formula  space group  functional  remark  result
N1 Ta1 V1  P3m1  revPBE  -  volume of the conventional unit cell (Z = 1) 37.10 Å³
Lu1 Ni2 Sb2 Y1  P-4m2  DFT-PBEsol  -  volume of the conventional unit cell 120.8 Å³; number of atoms in the cell 6; volume per atom 20.14 Å³
Hg2 S1 Te1  P4/mmm  MACE-MPA-0 (machine-learned potential)  -  volume of the conventional unit cell 102.9 Å³; number of formula units Z 1
Na2CdS2  P3m1  r2SCAN+rVV10  -  volume of the conventional unit cell 109.1 Å³; number of atoms in the cell 5
Cd1 Pb4 S3 Se2  R3m  AM05  -  volume of the conventional unit cell (hexagonal axes, Z = 3) 768.1 Å³
Ge1 O6 Si1 Sn1  P312  rigid-ion Morse (force field)  -  volume of the conventional unit cell (Z = 1) 89.13 Å³
In2 Y1  P6$_3$/mmc  DFT-r2SCAN  -  volume of the conventional unit cell 151.4 Å³; number of formula units Z 2; volume per atom 25.24 Å³
Al1 Co2 Fe1  P4/mmm  DFT-PBE  -  volume of the conventional unit cell (Z = 1) 46.22 Å³
Br1 I1 Ni2 Y2  P3m1  r2SCAN+rVV10  -  volume of the conventional unit cell (6 atoms) 150.1 Å³
Ti5NiBSi2  Amm2  DFT (LDA)  -  volume of the conventional unit cell 235.7 Å³; number of atoms in the cell 18
TiIr2Zn  P4/mmm  r2SCAN+SOC  -  volume of the conventional unit cell 56.30 Å³; number of atoms in the cell 4; volume per atom 14.08 Å³
Mo4S2Se3Te3  P3m1  PBE+D3(BJ)  -  volume of the conventional unit cell (12 atoms) 247.5 Å³
Ge2 In4 Mg1 N8 Zn1  Pm  r2SCANh  -  volume of the conventional unit cell 213.9 Å³; number of formula units Z 1
W2Mo2SSe7  P3m1  GFN1-xTB (tight binding)  -  volume of the conventional unit cell 228.5 Å³; number of formula units Z 1
Sn9 Sr1 Y2  P4/mmm  DFT-r2SCAN  -  volume of the conventional unit cell (Z = 1) 320.4 Å³
Ce1 Li2 S3  C2/c  DFT-r2SCAN  -  volume of the conventional unit cell (24 atoms) 486.0 Å³
Ba1 O2 Sr1  R-3m  PET-OMat-S (machine-learned potential)  -  volume of the conventional unit cell (hexagonal axes) 237.7 Å³; number of atoms in the cell 12; volume per atom 19.81 Å³
Cs2 Hg1 Si1 Te6 Zn2  C2/c  r2SCAN+rVV10  -  volume of the conventional unit cell (96 atoms) 3473 Å³
Mo1 Se2 Te2 W1  Pm  r2SCAN+D3(BJ)  -  volume of the conventional unit cell (12 atoms) 277.7 Å³; volume per atom 23.15 Å³
O4 Pu3 Te1  P4/mmm  DFT-r2SCAN  -  volume of the conventional unit cell 141.0 Å³; number of atoms in the cell 8
Cd4 S1 Se2 Te1  P4/mmm  DFT-r2SCAN  -  volume of the conventional unit cell 190.3 Å³; number of formula units Z 1
Al1 Bi1 Ga1 Sb1  Cc  DFT-PBEsol  -  volume of the conventional unit cell (16 atoms) 485.2 Å³
Cd1 Hg3 S1 Te3  Pmm2  optB88-vdW  -  volume of the conventional unit cell 261.6 Å³; number of atoms in the cell 8
ScInSi2Te6  R3  DFT-r2SCAN  -  volume of the conventional unit cell (hexagonal axes) 980.7 Å³; number of atoms in the cell 30; volume per atom 32.69 Å³
Al2 O4 Pb1  Ama2  DFT (LDA)  -  volume of the conventional unit cell (28 atoms) 381.8 Å³
Al4 As3 Ga2 P3  Pmm2  DFT-r2SCAN  -  volume of the conventional unit cell 259.5 Å³; number of atoms in the cell 12; volume per atom 21.63 Å³
Ge2 Mg1 O6 Te1  Fm-3m  SevenNet-l3i5 (machine-learned potential)  -  volume of the conventional unit cell 475.8 Å³; number of formula units Z 4
Ba1 Ir1  R-3m  DFT-r2SCAN  doubtful: the run may have ended in a false, metastable or unconverged electronic or spin state  volume of the conventional unit cell (hexagonal axes) 440.3 Å³; number of atoms in the cell 12
Al4N2AsSb  Pmm2  DFT-HSE06  -  volume of the conventional unit cell (Z = 1) 132.0 Å³; volume per atom 16.50 Å³
TiO2  P3121  rigid-ion Morse (force field)  -  volume of the conventional unit cell (Z = 3) 172.7 Å³; volume per atom 19.19 Å³
F3 H3 O3 Sm2  Pm  vdW-DF-cx  -  volume of the conventional unit cell (11 atoms) 118.9 Å³; volume per atom 10.81 Å³
As1 Nb2 P1  Imm2  DFT-PBEsol  -  volume of the conventional unit cell 130.6 Å³; number of formula units Z 2